DFT results

Calculations on EuNi2 (Fd-3m, #227) with DFT-r2SCAN yield a magnetisation of 1.67 T and a spin polarisation at Fermi level of 45 %.
Calculations on Ca8Fe3N8 (C2/m, #12) with DFT-r2SCAN yield a magnetisation of 0.078 T and a spin polarisation at Fermi level of 100 %.
With DFT-r2SCAN, we obtain for Ag4BiF10 (I4/m, #87) a magnetisation of 0.17 T and a spin polarisation at Fermi level of -100 %.
Calculations on GaMo4Te4Se4 (F-43m, #216) with DFT-r2SCAN yield a magnetisation of 0.038 T.
With DFT-r2SCAN, we obtain for Ca2ScIrO6 (C2/m, #12) a magnetisation of 0.19 T and a spin polarisation at Fermi level of -100 %.
Calculations on Fe2CoPdPt4 (P4mm) with DFT-r2SCAN yield a magnetisation of 1.05 T and a spin polarisation at Fermi level of -54 %.
Calculations on Ba7Sr6 (Cm, #8) with DFT-r2SCAN yield a magnetisation of 0.001 T and a spin polarisation at Fermi level of 5 %.
Calculations on Ca4Th3PuN8 (R-3m, #166) with DFT-r2SCAN yield a magnetisation of 0.18 T.
Calculations on Na2NiIO6 (C2/m) with DFT-r2SCAN yield a magnetisation of 0.32 T and a spin polarisation at Fermi level of -100 %.
With r²SCAN+rVV10, we obtain for C28H18Eu2N4O16S2 (P-1, #2) a magnetisation of 0.20 T and a spin polarisation at Fermi level of 70 %.
Calculations on BaV3O8 (P-1, #2) with r²SCAN+U yield a magnetisation of 0.073 T.
With DFT-r2SCAN, we obtain for Am2GeMoO8 (I-4, #82) a magnetisation of 0.91 T.
Calculations on orthorhombic monostrontium ruthenate with DFT-r2SCAN yield a magnetisation of 0.38 T and a spin polarisation at Fermi level of -100 %. In experiments on SrRuO3 (Pnma), the saturation magnetisation is 0.25 T (orthorhombic, 0 K).
Calculations on TlMnTeO6 (P312, #149) with DFT-r2SCAN yield a magnetisation of 0.23 T and a spin polarisation at Fermi level of 11 %.
With DFT-r2SCAN, we obtain for YSc3 (P-6m2, #187) a magnetisation of 0.29 T and a spin polarisation at Fermi level of -1 %.
With DFT-r2SCAN, we obtain for Y5Si2Te (I4/mcm) a magnetisation of 0.16 T and a spin polarisation at Fermi level of 49 %.